Calculated properties

According to HSE06 hybrid DFT, La2GeTe (R-3m) has a total magnetic moment of 0.00 μB/formula unit. According to DFT (PBE), praseodymium palladium oxide (PrPd3O4) (Pm-3n) (remark: 4f moments left out) has a total magnetic moment of 0.00 μB/formula unit. According to r2SCAN+rVV10, rubidium technetium fluoride (RbTcF4) (C2/c) has a total magnetic moment of 0.00 μB/formula unit. At the r2SCAN meta-GGA level, K2Co4AsTe3 (Amm2) shows a total magnetic moment of 0.00 μB/formula unit. At the r2SCAN meta-GGA level, Fe4Ni5Al10 intermetallic (P4/m) shows a total magnetic moment of 0.00 μB/formula unit. At the rev-vdW-DF2 level, palladium gold titanium oxide (PdAu2TiO6) (C2/m) shows a total magnetic moment of 0.00 μB/formula unit. At the r2SCAN+U+rVV10 level, inverse spinel NiFe2O4 (Imma) shows a total magnetic moment of 2.00 μB/formula unit. According to HSE06 hybrid DFT, silver(I) oxide (Fd-3m) has a total magnetic moment of 0.00 μB/formula unit. According to HSE06 hybrid DFT, sodium neodymium selenide (NaNdSe2) (R-3m) (remark: other calculations of this phase find no net moment) has a total magnetic moment of 3.0 μB/formula unit. At the r2SCAN+rVV10 level, calcium superoxide (C2/m) (remark: the magnetic order is undecided) shows a total magnetic moment of 2.0 μB/formula unit. According to r2SCAN+rVV10, Sc2Pd intermetallic (Fd-3m) has a total magnetic moment of 0.00 μB/formula unit. According to r2SCAN meta-GGA, YNb2Ru3 intermetallic (P4/mmm) has a total magnetic moment of 0.00 μB/formula unit. At the r2SCAN meta-GGA level, tin(II) fluoride (Pna21) shows a total magnetic moment of 0.00 μB/formula unit. At the r2SCAN meta-GGA level, Zr3Ti2Ge3C (P63/mcm) shows a total magnetic moment of 0.00 μB/formula unit. At the r2SCAN meta-GGA level, CuGe2As3 (Cc) shows a total magnetic moment of 0.00 μB/formula unit. According to RPBE, full-Heusler Ru2VGe has a total magnetic moment of 1.0 μB/formula unit. At the r2SCAN meta-GGA level, barium nickel arsenide (Ba3Ni4As4) (Pmmm) shows a total magnetic moment of 0.00 μB/formula unit. At the DFT (PBE) level, TiV2Au5 intermetallic (Ibam) shows a total magnetic moment of 0.00 μB/formula unit. At the optB88-vdW level, MnGa2 intermetallic (P4/mmm) (remark: other calculations of this phase find no net moment) shows a total magnetic moment of 1.44 μB/formula unit. At the r2SCAN meta-GGA level, Hf3BN (R-3m) shows a total magnetic moment of 0.00 μB/formula unit. At the r2SCAN meta-GGA level, Na2BiCu4O8 (Ibam) shows a total magnetic moment of 0.00 μB/formula unit. At the r2SCAN meta-GGA level, PaOs2 intermetallic (P63/mmc) shows a total magnetic moment of 0.00 μB/formula unit. At the BEEF-vdW level, Sc4CoNi3 (P4/mmm) shows a total magnetic moment of 0.43 μB/formula unit. According to LAK, filled skutterudite CeFe4P12 (Im-3) has a total magnetic moment of 0.01 μB/formula unit.